{"compound": "LaRu4Ge6", "space_group": "I-42m, #121", "method": "r2SCAN", "⟨q_Bader⟩(La) [e]": 1.56, "⟨q_Bader⟩(Ru) [e]": -0.53, "⟨q_Bader⟩(Ge) [e]": 0.10}
{"compound": "Li4MnSiO6", "space_group": "C2, #5", "method": "r2SCAN+U", "⟨q_Bader⟩(Li) [e]": 0.90, "⟨q_Bader⟩(Mn) [e]": 1.98, "⟨q_Bader⟩(Si) [e]": 3.31, "⟨q_Bader⟩(O) [e]": -1.48}
{"compound": "Zr3Ni8Zn", "space_group": "R3m, #160", "method": "r2SCAN", "⟨q_Bader⟩(Zr) [e]": 1.53, "⟨q_Bader⟩(Ni) [e]": -0.58, "⟨q_Bader⟩(Zn) [e]": 0.03}
{"compound": "CaLaNi4Ge2", "space_group": "P-6m2, #187", "method": "r2SCAN", "⟨q_Bader⟩(Ca) [e]": 1.40, "⟨q_Bader⟩(La) [e]": 1.45, "⟨q_Bader⟩(Ni) [e]": -0.49, "⟨q_Bader⟩(Ge) [e]": -0.44}
{"compound": "Cs2AgNpI6", "space_group": "P-3m1, #164", "method": "r2SCAN+U", "⟨q_Bader⟩(Cs) [e]": 0.87, "⟨q_Bader⟩(Ag) [e]": 0.37, "⟨q_Bader⟩(Np) [e]": 1.81, "⟨q_Bader⟩(I) [e]": -0.65}
{"compound": "PbVOF5", "space_group": "Pbcm, #57", "method": "r2SCAN", "⟨q_Bader⟩(Pb) [e]": 1.70, "⟨q_Bader⟩(V) [e]": 2.46, "⟨q_Bader⟩(O) [e]": -0.66, "⟨q_Bader⟩(F) [e]": -0.70}
{"compound": "LaPdZn3", "space_group": "Cmcm, #63", "method": "r2SCAN", "⟨q_Bader⟩(La) [e]": 1.53, "⟨q_Bader⟩(Pd) [e]": -1.03, "⟨q_Bader⟩(Zn) [e]": -0.17}
{"compound": "Ti2Rh3Ge", "space_group": "Cmmm, #65", "method": "r2SCAN", "⟨q_Bader⟩(Ti) [e]": 1.50, "⟨q_Bader⟩(Rh) [e]": -1.00, "⟨q_Bader⟩(Ge) [e]": -0.01}
{"compound": "SrZn2Ti2O7", "space_group": "Imm2", "method": "r2SCAN", "⟨q_Bader⟩(Sr) [e]": 1.64, "⟨q_Bader⟩(Zn) [e]": 1.33, "⟨q_Bader⟩(Ti) [e]": 2.28, "⟨q_Bader⟩(O) [e]": -1.27}
{"compound": "NbZnGa2", "space_group": "P4/mmm", "method": "r2SCAN", "⟨q_Bader⟩(Nb) [e]": 0.73, "⟨q_Bader⟩(Zn) [e]": -0.14, "⟨q_Bader⟩(Ga) [e]": -0.29}
{"compound": "Ac4NiGa3O12", "space_group": "I4/mmm, #139", "method": "r2SCAN+U", "⟨q_Bader⟩(Ni) [e]": 1.46, "⟨q_Bader⟩(Ga) [e]": 2.00, "⟨q_Bader⟩(Ac) [e]": 2.29, "⟨q_Bader⟩(O) [e]": -1.38}
{"compound": "SmCoGa2", "space_group": "Cmmm", "method": "r2SCAN", "⟨q_Bader⟩(Sm) [e]": 1.54, "⟨q_Bader⟩(Co) [e]": -0.60, "⟨q_Bader⟩(Ga) [e]": -0.47}
{"compound": "Cs2PbF8", "space_group": "C2/m, #12", "method": "r2SCAN", "⟨q_Bader⟩(Cs) [e]": 0.95, "⟨q_Bader⟩(Pb) [e]": 2.48, "⟨q_Bader⟩(F) [e]": -0.55}
{"compound": "Sc2ZrAu3", "space_group": "P2/m", "method": "r2SCAN", "⟨q_Bader⟩(Sc) [e]": 1.63, "⟨q_Bader⟩(Zr) [e]": 1.53, "⟨q_Bader⟩(Au) [e]": -1.60}
{"compound": "La2Rh4Sn3Ge", "space_group": "P-4m2, #115", "method": "r2SCAN", "⟨q_Bader⟩(La) [e]": 1.60, "⟨q_Bader⟩(Rh) [e]": -0.95, "⟨q_Bader⟩(Sn) [e]": 0.23, "⟨q_Bader⟩(Ge) [e]": -0.10}
{"compound": "Sc3Ir2Ga9", "space_group": "Immm, #71", "method": "r2SCAN", "⟨q_Bader⟩(Sc) [e]": 1.53, "⟨q_Bader⟩(Ir) [e]": -1.38, "⟨q_Bader⟩(Ga) [e]": -0.20}